Computed values

Compound  Space group  Theory  Coefficient of the T-linear term in the electronic heat capacity [mJ/(mol K²)]
Mg3Sc4Rh  P4/mmm  PBEsol+DMFT  17.072